Simulation summary

Formula  Space group  System  experimental value  Functional  Remark  Result
ordered Ga₀.₂₅Al₀.₇₅N  #31  C_N, site 2a: 0 0.17 0.39  -  r²SCAN with HSE06 band edges  -  no-phonon line energy for electron trapping by the defect in charge state 0 3.29 eV; Franck–Condon relaxation energy on electron trapping by the 0 charge state 0.73 eV; average phonon energy ⟨ħω⟩ for electron trapping at a defect of charge 0 76 meV; lower limit of the Huang-Rhys parameter for electron capture at q = 0 9.6; luminescence peak if a centre of charge 0 captures an electron radiatively 2.56 eV
AgNbO(SeO₃)₂  #63  neutral V_Ag, Ag-rich  -  r²SCAN+rVV10  -  formation enthalpy 1.1 eV
RhSi₃As₂  #1  -  -  r²SCAN shifted to the HSE06 gap  -  principal index of refraction at λ = 589 nm with vibration direction 30° from c 4.28; n(589 nm) at 38° from the a axis 4.76; n(589 nm) at 11° from the b axis 4.86
Cs₂KAg₃As₂  #166  -  -  r²SCAN+rVV10  -  theoretical Eg (direct) 1.90 eV
Sr₂Au  #64  lattice parameters set to Ba₂Au values  -  DFT-r2SCAN  without LO-TO splitting  highest optical phonon frequency at Γ 97 1/cm
rock salt yttrium monosulfide  -  -  density 4.92 g/cm³ (cubic)  DFT-r2SCAN  -  mass per unit volume 4.76 g cm⁻³; energy relative to competing phases -26 meV per atom; E_coh per atom 5.79 eV per atom; total DOS at the Fermi energy 0.45 per eV per atom
Al₅AsTe₂Se₂  #71  -  -  PET-OMAD-S (machine-learned potential)  -  Debye characteristic temperature from elastic data 278.4 K
InNb(PO4)2(SO4)  Cc  -  -  DFT-HSE06  -  theoretical band-gap energy 4.3 eV
BaPdIn4  Cmcm  -  -  DFT-r2SCAN  -  L* (CIELAB colour) 86; CIELAB a* (+ red, − green) 0.00; b* value 5; CIELAB chroma C* 5
Pd9Cu2Te  P4/mmm  -  -  DFT-r2SCAN  -  heat of formation -0.1 eV per atom
CsGdCdSe₃  #63  -  -  DFT-PBEsol  -  heat of formation -1.4 eV per atom
NaMo₄O₁₂  #121  -  -  r²SCAN+U  -  bulk modulus K 72 GPa